Simulation summary

CuLaBaO4 (space group I4mm, #107) ((001) plane strained biaxially by +3%, remaining dimensions unchanged) was studied in DFT-PBEsol, where its lowest zone-centre optic mode frequency (negative when imaginary) equals 63.93 cm-1.
AuIr5 (space group P4/mmm, #123) was studied in DFT-HSE06, where its lowest zone-centre optic mode frequency (negative when imaginary) equals 68.20 cm-1.
chalcopyrite ZnGeAs2 (space group I-42d, #122) was studied in DFT (LDA), where its lowest zone-centre optic mode frequency (negative when imaginary) equals 63.06 cm-1.
Within DFT-PBEsol, double perovskite TaLa2NaO6 ((010) plane strained biaxially by -2.4%, remaining dimensions unchanged) is found to have a lowest zone-centre optic mode frequency (negative when imaginary) of 66.31 cm-1, a ⟨ε∞⟩ of 4.637 and a long-wavelength index of refraction (isotropic average) of 2.153.
Within rVV10, BeSe (space group P4/nmm) (+1% uniaxial strain along [100]) is found to have a lowest zone-centre optic mode frequency (negative when imaginary) of 123.9 cm-1.
CuAu-ordered GaAlN2 (space group P-4m2) (at 16 GPa) was studied in DFT-PBEsol, where its lowest zone-centre optic mode frequency (negative when imaginary) equals 252.6 cm-1, its mean phonon thermal conductivity κph at a temperature of 300 K equals 194.7 W m-1 K-1, its κL (⊥ c, 300 K) equals 211.8 W m-1 K-1, its lattice thermal conductivity in the c direction at 300 K equals 160.4 W m-1 K-1 and its average lattice thermal conductivity of the isotopically pure crystal at 300 K equals 217.8 W m-1 K-1.
Within DFT-PBEsol, HgZnCd2Be2S6 (space group Cm, #8) (+1.5% [100]/[010] shear strain) is found to have a lowest zone-centre optic mode frequency (negative when imaginary) of 27.25 cm-1.
PbLaSbO6 (space group P312, #149) was studied in PET-MAD-S 1.6 (machine-learned potential), where its lowest zone-centre optic mode frequency (negative when imaginary) equals 92.39 cm-1, its mean phonon thermal conductivity κph at a temperature of 300 K equals 6.074 W m-1 K-1, its κL (⊥ c, 300 K) equals 6.540 W m-1 K-1, its lattice thermal conductivity in the c direction at 300 K equals 5.142 W m-1 K-1 and its average lattice thermal conductivity of the isotopically pure crystal at 300 K equals 6.084 W m-1 K-1.
SrPbSO6 (space group P312) was studied in HISS+SOC, where its lowest zone-centre optic mode frequency (negative when imaginary) equals 88.80 cm-1.
Ti2Ru3IrAl2 (space group I-4m2) was studied in PET-MAD-S 1.6 (machine-learned potential), where its lowest zone-centre optic mode frequency (negative when imaginary) equals 133.9 cm-1.
Within DFT-PBEsol, Cs2KNaOI2 (space group Immm) is found to have a lowest zone-centre optic mode frequency (negative when imaginary) of 24.91 cm-1, a ⟨ε∞⟩ of 3.285 and a long-wavelength index of refraction (isotropic average) of 1.812.
γ''-Ni3Nb (space group I4/mmm, #139) was studied in DFT-HSE06, where its lowest zone-centre optic mode frequency (negative when imaginary) equals 183.9 cm-1.
CaSbO3 (space group R-3, #148) was studied in DFT-PBEsol, where its lowest zone-centre optic mode frequency (negative when imaginary) equals 134.7 cm-1, its ⟨ε∞⟩ equals 5.754, its energy at which optical absorption first reaches 10 per micrometre equals 2.024 eV, its optical reflectance for 589 nm light equals 30.85 %, its refractive index at a wavelength of 589 nm equals 3.322 and its extinction coefficient at 589 nm equals 0.733.
Within DFT-r2SCAN, RbScS2 (space group P-3m1) is found to have a lowest zone-centre optic mode frequency (negative when imaginary) of 73.86 cm-1, a mean phonon thermal conductivity κph at a temperature of 300 K of 4.908 W m-1 K-1, a κL (⊥ c, 300 K) of 5.606 W m-1 K-1, a lattice thermal conductivity in the c direction at 300 K of 3.512 W m-1 K-1 and an average lattice thermal conductivity of the isotopically pure crystal at 300 K of 4.937 W m-1 K-1.
Within DFT-PBEsol, Zn2PdBa (space group R-3m, #166) (+2.4% biaxial strain parallel to (0001)) is found to have a lowest zone-centre optic mode frequency (negative when imaginary) of 50.18 cm-1.
GaAuTe2 (space group P1, #1) was studied in HSE06+D3(BJ), where its lowest zone-centre optic mode frequency (negative when imaginary) equals 23.67 cm-1.